First-principles data

compound & symmetry & case & theory & result & measured \\
\hline
GaSCl & No. 160 & - & rev-vdW-DF2 & elastic constant C33 31.71 GPa; elastic constant C44 6.87 GPa; Poisson's ratio (Hill average) 0.258 & - \\
zincblende aluminium arsenide & No. 216 & - & BEEF-vdW & elastic constant C33 104 GPa; elastic constant C44 52.7 GPa; elastic constant C66 52.7 GPa & C44 = 57 GPa (zincblende, 298 K) \\
WSiC$_2$ & No. 186 & - & DFT-PBEsol & elastic constant C33 487.4 GPa; elastic constant C44 83.00 GPa; Poisson's ratio (Hill average) 0.290; longitudinal speed of sound in a polycrystal 6.763 km/s; transverse speed of sound in a polycrystal 3.678 km/s; elastic Debye temperature 540.7 K & - \\
fluorite CdF2 & Fm-3m & - & r2SCAN+rVV10 & elastic constant C33 196 GPa; elastic constant C44 25.4 GPa; elastic constant C66 25.4 GPa & C44 = 22 GPa (fluorite, single crystal, 295 K) \\
MgSc$_3$Pd$_2$ & No. 123 & - & HISS & elastic constant C33 103.8 GPa; elastic constant C44 50.62 GPa; Poisson's ratio (Hill average) 0.263; longitudinal speed of sound in a polycrystal 5.225 km/s; transverse speed of sound in a polycrystal 2.963 km/s; elastic Debye temperature 363.4 K & - \\
orthorhombic Fe$_7$C$_3$ & No. 62 & - & revPBE+D3 & elastic constant C33 453 GPa; elastic constant C44 123 GPa; elastic constant C66 73.1 GPa & - \\
H$_4$GeNCl$_3$ & No. 146 & on the lattice of H4SnNCl3 & r2SCAN+rVV10 & elastic constant C33 7.25 GPa; elastic constant C44 6.48 GPa; Poisson's ratio (Hill average) 0.218; longitudinal speed of sound in a polycrystal 2.566 km/s; transverse speed of sound in a polycrystal 1.541 km/s; elastic Debye temperature 189.7 K & - \\
MnP-type chromium monoarsenide & - & - & vdW-DF-cx & elastic constant C33 172 GPa; elastic constant C44 56.0 GPa; elastic constant C66 128 GPa & - \\
W$_6$AgSe$_8$ & No. 148 & on the lattice of Cr6AgSe8 & DFT (r2SCAN) & elastic constant C33 332.0 GPa; elastic constant C44 40.60 GPa; Poisson's ratio (Hill average) 0.375; longitudinal speed of sound in a polycrystal 4.145 km/s; transverse speed of sound in a polycrystal 1.854 km/s; elastic Debye temperature 236.2 K & - \\
Ta4Pt & I4/m & - & DFT-PBEsol & elastic constant C33 308.0 GPa; elastic constant C44 90.24 GPa; Poisson's ratio (Hill average) 0.340; longitudinal speed of sound in a polycrystal 4.361 km/s; transverse speed of sound in a polycrystal 2.149 km/s; elastic Debye temperature 279.1 K & - \\
AlNO$_4$ & No. 82 & - & DFT-PBEsol & elastic constant C33 65.38 GPa; elastic constant C44 32.95 GPa; Poisson's ratio (Hill average) 0.274; longitudinal speed of sound in a polycrystal 5.724 km/s; transverse speed of sound in a polycrystal 3.192 km/s; elastic Debye temperature 477.0 K & - \\
B1 rubidium fluoride & - & - & revTPSS & elastic constant C33 49.5 GPa; elastic constant C44 11.1 GPa; elastic constant C66 11.1 GPa & C44 = 9.1 GPa (rock salt, single crystal) \\
TiRhAl$_5$ & No. 123 & - & hybrid DFT (HSE06) & elastic constant C33 239.0 GPa; elastic constant C44 71.23 GPa; Poisson's ratio (Hill average) 0.255; longitudinal speed of sound in a polycrystal 7.223 km/s; transverse speed of sound in a polycrystal 4.140 km/s; elastic Debye temperature 544.3 K & - \\
delafossite ScCuO2 & R-3m & - & DFT-PBEsol & elastic constant C33 392.1 GPa; elastic constant C44 18.54 GPa; Poisson's ratio (Hill average) 0.359; longitudinal speed of sound in a polycrystal 6.731 km/s; transverse speed of sound in a polycrystal 3.153 km/s; elastic Debye temperature 454.1 K & - \\
chalcopyrite CuInSe2 & I-42d & - & hybrid DFT (HSE06) & elastic constant C33 77.9 GPa; elastic constant C44 33.6 GPa; elastic constant C66 32.7 GPa & - \\
Sc$_5$Bi$_4$Te & No. 87 & - & DFT-PBEsol & elastic constant C33 155.9 GPa; elastic constant C44 22.69 GPa; Poisson's ratio (Hill average) 0.271; longitudinal speed of sound in a polycrystal 3.854 km/s; transverse speed of sound in a polycrystal 2.161 km/s; elastic Debye temperature 242.2 K & - \\